Calculated properties

We ran HSE03 on AgHgS (space group C2/m, no. 12) and found that its calculated VBM–CBM gap is 1.73 eV.

We ran hybrid DFT (HSE06) on Be₈BC₂N (space group P4/mmm, no. 123) and found that its calculated VBM–CBM gap is 0.13 eV.

When LaCuTe₂ (space group P2₁/c, no. 14) is calculated with hybrid DFT (HSE06), the calculated VBM–CBM gap is 1.21 eV.

When Ag₄Au₇Ga (space group P1̄, no. 2) is calculated with DFT (r2SCAN), the calculated VBM–CBM gap is 0.00 eV.

We ran hybrid DFT (HSE06) on Sr₂Cu₄AuSb₃ (space group P4̄m2, no. 115) and found that its calculated VBM–CBM gap is 0.00 eV.

We ran G0W0 from r2SCAN, plus r2SCAN's shift by spin-orbit coupling on PdSe (space group P4₂/mbc, no. 135) (using the r²SCAN-relaxed structure) and found that its calculated VBM–CBM gap is 0.67 eV. Experimentally, PdSe (B34, P42/m) has a band gap of 0.2 eV (polycrystal, thermal gap, n-type).

When KPdPSe₄ (space group I4/mcm, no. 140) is calculated with r2SCAN+rVV10, the calculated VBM–CBM gap is 1.23 eV.

We ran AM05 on InB3N4 (space group Cm) (+0.5% biaxial strain in the (001) plane) and found that its calculated VBM–CBM gap is 0.67 eV.

When Bi₂Sn₃Se₆ (space group R3̄m, no. 166) is calculated with hybrid DFT (HSE06), the calculated VBM–CBM gap is 0.48 eV.

When Na₂Ga₂GeS₆ (space group Fdd2, no. 43) (using the r²SCAN-relaxed structure) is calculated with hybrid DFT (HSE06), the calculated VBM–CBM gap is 3.86 eV. When it is measured, the band gap is 3.29 eV (orthorhombic).

We ran DFT (r2SCAN) on Zr₈FeIr₃ (space group C222, no. 21) and found that its calculated VBM–CBM gap is 0.00 eV.

When Hf₃Co₆P₅ (space group Pmmn, no. 59) is calculated with DFT (r2SCAN), the calculated VBM–CBM gap is 0.00 eV.

When BaTl₂Se₂O₈ (space group R3̄m, no. 166) is calculated with DFT (r2SCAN), the calculated VBM–CBM gap is 4.15 eV.

When Ti₆InSi (space group P6̄m2, no. 187) is calculated with WC, the calculated VBM–CBM gap is 0.00 eV.

We ran DFT (r2SCAN) on LaCu₂ScO₂Se₂ (space group P4mm, no. 99) and found that its calculated VBM–CBM gap is 1.06 eV.

We ran DFT (r2SCAN) on Cu₂InGaSe₄ (space group I4̄, no. 82) and found that its calculated VBM–CBM gap is 0.31 eV.

We ran r2SCAN+rVV10 on Ga2ZrBr6 (space group P21/c) and found that its calculated VBM–CBM gap is 2.26 eV.

When ScInSe₂ (space group R3̄m, no. 166) is calculated with DD-r2SCANH with spin-orbit coupling, the calculated VBM–CBM gap is 0.72 eV.

When Li4Fe2Ti3V3O16 (space group P1) is calculated with r2SCAN+U, the calculated VBM–CBM gap is 0.74 eV.

We ran hybrid DFT (HSE06) on Na₁₀O₃Cl₄ (space group I4/mmm, no. 139) and found that its calculated VBM–CBM gap is 3.57 eV.

We ran HSE12s on CuSnPTe (space group R3m, no. 160) (using the CuSnAsTe cell parameters) and found that its calculated VBM–CBM gap is 0.00 eV.

We ran DSH on Ac₄N₂SeO₂ (space group C2/m, no. 12) and found that its calculated VBM–CBM gap is 2.30 eV.

When SrGe₇N₁₀ (space group Pc, no. 7) is calculated with DFT (r2SCAN), the calculated VBM–CBM gap is 2.78 eV.

When TlScCl₄ (space group P2/c, no. 13) is calculated with hybrid DFT (HSE06), the calculated VBM–CBM gap is 4.46 eV.

We ran DFT (PBEsol) on BaSrMgMoO₆ (space group F4̄3m, no. 216) (at a pressure of 10 GPa) and found that its calculated VBM–CBM gap is 2.19 eV.

We ran hybrid DFT (HSE06) on CsICl₂ (space group R3̄m, no. 166) and found that its calculated VBM–CBM gap is 3.60 eV.

We ran DFT (r2SCAN) on BaSrSn2S4 (space group P2/m) and found that its calculated VBM–CBM gap is 1.40 eV.

We ran hybrid DFT (HSE06) on PbOsO₃ (space group Fd3̄m, no. 227) and found that its calculated VBM–CBM gap is 0.00 eV.

When NbVMo2 (space group P4/mmm) is calculated with DFT (PBEsol), the calculated VBM–CBM gap is 0.00 eV.

We ran HSE12 on BaAgO₂ (space group Cmmm, no. 65) (remark: doubtful) and found that its calculated VBM–CBM gap is 0.72 eV.

We ran hybrid DFT (HSE06) on Ti₂Ru₃Sb₂(112̄0) (space group R3m, no. 160) (t_film = 10.9 Å) and found that its calculated VBM–CBM gap is 0.29 eV.

We ran hybrid DFT (HSE06) on Zr₂MnIr₂CuAl₂ (space group P4̄m2, no. 115) and found that its calculated VBM–CBM gap is 0.00 eV.